AgZn$_2$InS$_4$ [I-42m] by SevenNet-0 (machine-learned potential) => unit cell volume (Z = 2) 362.0 Å³
AgCuZnSiSe$_4$ [I-4] by r2SCAN meta-GGA => unit cell volume (Z = 2) 361.7 Å³
Rh2CoAl4 [P4/mmm] by MACE-MPA-0 (machine-learned potential) => unit cell volume (7 atoms) 101.0 Å³
CsLi2Bi [Pmmn] by r2SCAN meta-GGA => unit cell volume (Z = 2) 270.2 Å³
TlCdInBr$_6$ [P312] by DFT (PBEsol) => unit cell volume 303.3 Å³, number of formula units Z 1
Sn3Si7 [I-4m2] by DFT-LDA => unit cell volume 469.9 Å³, number of formula units Z 2
Nb$_3$Al [P4/mmm] by r2SCAN meta-GGA => unit cell volume 69.69 Å³, number of atoms in the cell 4
rhombohedral PbZrO$_3$ [R3m] by PET-OMat-S (machine-learned potential) => unit cell volume (hexagonal axes, 15 atoms) 225.7 Å³
Ra$_3$PbSe$_4$ [Cmmm] by r²SCAN+rVV10 => unit cell volume 587.0 Å³, number of formula units Z 2
GeBi$_2$Te$_4$ [R3m] by rev-vdW-DF2 => unit cell volume (hexagonal axes) 684.1 Å³, number of atoms in the cell 21
NbAl3 [Pm-3m] by WC => unit cell volume (Z = 1) 62.69 Å³, volume per atom 15.67 Å³
LuInScAlO$_6$ [R3] by MACE-MPA-0 (machine-learned potential) => unit cell volume (hexagonal axes) 352.4 Å³, number of formula units Z 3
NaCl-type InSe by rev-vdW-DF2 => unit cell volume 207.3 Å³, number of atoms in the cell 8, volume per atom 25.91 Å³
BaAs$_2$N [C2/m] by DFT (PBEsol) => unit cell volume (16 atoms) 357.8 Å³
SrBi$_2$SnO$_6$ [R3] by MACE-MPA-0 (machine-learned potential) => unit cell volume (hexagonal axes) 482.8 Å³, number of atoms in the cell 30
InAl$_7$N$_5$P$_3$ [Pm] by DFT-LDA => unit cell volume (Z = 1) 223.1 Å³
ZnTlAlSe$_3$Te [P1] by r²SCAN+rVV10 => unit cell volume (Z = 1) 191.0 Å³, volume per atom 27.28 Å³
rock-salt LiCl [Fm-3m] by PW91 => unit cell volume (8 atoms) 137.2 Å³
TiGe$_2$O$_6$ [C2] by DFT (PBEsol) => unit cell volume 274.4 Å³, number of formula units Z 2, volume per atom 15.25 Å³
CaScCF [P4/mmm] by r2SCAN meta-GGA => unit cell volume 55.52 Å³, number of atoms in the cell 4, volume per atom 13.88 Å³
Cs3BrI2 [P4/mmm] by SevenNet-0+D3(BJ) (machine-learned potential) => unit cell volume 269.2 Å³, number of atoms in the cell 6, volume per atom 44.87 Å³
CdInPSe [R3m] by r²SCAN+rVV10 => unit cell volume (hexagonal axes) 321.8 Å³, number of formula units Z 3
Ba$_3$Pt$_2$Sb$_2$ [R-3m] by r²SCAN+rVV10 => unit cell volume (hexagonal axes) 770.1 Å³, number of atoms in the cell 21
ordered GaSe$_{0.25}$S$_{0.75}$ [Cm] by rVV10 => unit cell volume 370.7 Å³, number of atoms in the cell 16, volume per atom 23.17 Å³